{"formula": "tetragonal CaIr2Ge2", "sg": "I4/mmm, tetragonal", "xc": "PBEsol with spin–orbit coupling", "Tc assuming an effective Coulomb repulsion μ* of 0.10 [K]": 0.00, "Tc assuming an effective Coulomb repulsion μ* of 0.16 [K]": 0.00}